La2Y2NiBi3S(01-18) slab (space group #160) by DFT (r2SCAN) -> r2SCAN E_ads(H2, molecular) -0.67 eV